formula  symmetry  case  theory  remark  result
orthorhombic PdPt<sub>2</sub>Cu  Imma  -  r²SCAN  -  bulk modulus B<sub>0</sub> 225 GPa
triclinic C<sub>28</sub>H<sub>32</sub>MnN<sub>10</sub>O<sub>8</sub>  P-1  -  HSE06  -  computed energy band gap 3.7 eV
tetragonal LaBiO<sub>2</sub>Te  I4mm  -  r2SCAN shifted to the HSE06 gap  -  zero-frequency electronic refractive index 2.97; electronic part of the relative permittivity (ε<sub>el</sub>) 8.82; refractive index at 589 nm 3.57; Δn (long-wavelength limit) 0.274; 589 nm birefringence 0.635; E<sub>onset</sub> (direct absorption, α = 1/μm) 1.79 eV
rhombohedral CoNi<sub>4</sub>Be<sub>5</sub>  R-3m  -  r²SCAN  -  E<sub>form</sub> -0.4 eV/atom
rhombohedral LaOF  R-3m  -  r2SCAN with HSE06 band edges  -  p-type doping limit above the VBM 1.36 eV
(20-1)-oriented monoclinic BaZn<sub>2</sub> surface  C2/c  Zn-terminated, with Ba beneath  r²SCAN  -  vacuum work function 2.7 eV
orthorhombic SrLaZn<sub>4</sub>  Imm2  -  r²SCAN  -  plasma frequency 3.29 eV; root-mean-square Fermi velocity 3.33 ×10⁵ m/s; resistivity–mean free path product (ρλ) 18.2 ×10⁻¹⁶ Ω m²; minimum plasma frequency 2.98 eV; maximum Drude plasma frequency 3.62 eV; electrical resistivity times electron mean free path (ρ·λ) for transport along the best axis 16.4 ×10⁻¹⁶ Ω m²
orthorhombic Mn<sub>3</sub>Mo  Immm  (001) in-plane biaxial strain of -2.4%  optB86b-vdW  -  D(E) averaged from about 0.2 eV below to about 0.2 eV above E<sub>F</sub> 1.528 states/eV per atom; average Fermi velocity 2.293 10⁵ m/s; spin polarization ratio near the Fermi energy 47.62 %; maximum local spin moment 1.405 μB
tetragonal NdNiSb<sub>2</sub>  P4/nmm  -  r2SCAN, from the Fermi surface  -  average unscreened plasma frequency 3.72 eV
orthorhombic Al<sub>3</sub>O<sub>3</sub>N  Pnma  CB electrons  HSE06 with spin–orbit coupling  -  peak τ-scaled power factor σS²/τ at room temperature 2.5 ×10¹⁰ W/(m K² s); peak τ-scaled power factor σS²/τ at 600 K 7.0 ×10¹⁰ W/(m K² s); peak τ-scaled power factor σS²/τ at 900 K 13 ×10¹⁰ W/(m K² s)
monoclinic CePr<sub>3</sub>Pm<sub>2</sub>N<sub>6</sub>  C2/m  -  r²SCAN  -  per-atom electron population of the occupied Ce(5d) states 1.7; DOS-weighted average of E − E<sub>F</sub> over occupied Ce 5d states -2.88 eV; per-atom electron population of the occupied Ce(4f) states 0.9; DOS-weighted average of E − E<sub>F</sub> over occupied Ce 4f states -1.77 eV; per-atom electron population of the occupied Pr(5d) states 1.5; DOS-weighted average of E − E<sub>F</sub> over occupied Pr 5d states -2.66 eV
Sc5NiAg4  P4/mmm  (110) surface, 9.3 Å film  GGA-PBEsol  -  surface formation energy 1.3 J/m2
NaNbO3  Pna21  at 300 K  r²SCAN  -  median phonon mean free path for heat conduction 4.0 nm; median v<sub>g</sub> (heat carriers) 2.9 km/s; median phonon scattering time for heat-carrying modes 1.5 ps
Cr(110) on NbN(110) (rock salt structure)  -  -  r2SCAN+rVV10  -  work of interfacial separation per unit area 3.86 J/m2; adhesion work (no more than twice the surface energy of the metal) 3.86 J/m2; contact angle 76.6 degrees; equilibrium interface separation d<sub>eq</sub> 1.65 angstrom
InNbO3  P4mm  -  evGW0+BSE  -  index of refraction n at a wavelength of 589 nm accounting for electron-hole attraction 2.395
tetragonal TlInTe2  I4/mcm  -  r2SCAN+rVV10  -  ab-plane effective electron mass 0.24 m0; electron effective mass along c 0.15 m0
tetragonal CsPO<sub>2</sub>N<sub>2</sub>H<sub>4</sub>  P4<sub>3</sub>2<sub>1</sub>2  -  r²SCAN  -  centre of the most intense infrared absorption band 785 cm-1; maximum IR mode intensity 567 km/mol; IR intensity summed over all modes 4601 km/mol; highest polar LO phonon frequency 3480 cm-1
Mn5Si3-type Zr<sub>5</sub>Si<sub>3</sub>  -  -  r²SCAN  -  bulk modulus B<sub>0</sub> 133 GPa
tetragonal CaCu<sub>6</sub>Si<sub>2</sub>  P4/mmm  Pb-on-Si substitution, sublattice concentration 1/8  HSE06  -  D(E) averaged from about 0.4 eV below to about 0.4 eV above E<sub>F</sub> 0.233 states/eV per atom
monoclinic Cu<sub>3</sub>GaAl<sub>2</sub>Se<sub>6</sub>  C2  Si-on-Ga substitution  DD-RSH-CAM  further charges may be stable  (1+/1-) CTL above the VBM 2.21 eV; (1+/1-) CTL below the CBM 0.39 eV
triclinic ordered Mn<sub>2</sub>Ga<sub>0.5</sub>Al<sub>0.5</sub>  P-1  -  r²SCAN  -  mean force-constant self-term for Mn 105 N/m; mean force-constant self-term for Ga 108 N/m; mean force-constant self-term for Al 118 N/m
Ba14Cu2In4N7  P2/m  (010) surface, ending in Ba5CuN2 (out of Ba7CuN2) over Ba9CuN6, Ba7CuN2, 2 In, Ba5CuIn4N4, 2 In, Ba7CuN2, Ba9CuN6, Ba7CuN2 and 2 In  r2SCAN+rVV10  -  vacuum work function 2.5 eV
GeVO(PO4)  P-1  -  r2SCAN+U  -  ratio of bulk modulus to shear modulus 0.93; longitudinal sound velocity 5.14 km/s; transverse sound velocity 3.41 km/s; average acoustic velocity 3.73 km/s; Debye temperature T<sub>D</sub> 479 K; minimum lattice thermal conductivity κ<sub>min</sub> 1.2 W m-1 K-1
trigonal TaSnSSe<sub>3</sub>  P3m1  -  HSE06+D3(BJ)  -  lowest ω<sub>opt</sub>(Γ) (< 0 if imaginary) 30.00 cm-1